La6Sb3Se2S (C2/m) was studied in DFT-HSE06, where its cell volume V (Z = 2) equals 748.4 Å³ and its volume per atom equals 31.18 Å³.